According to r²SCAN+U, SrCuCo2F8 (strontium copper cobalt fluoride) (Cmmm) has a VB1–VB2 splitting in the spin channel of the VBM of 0.18 eV.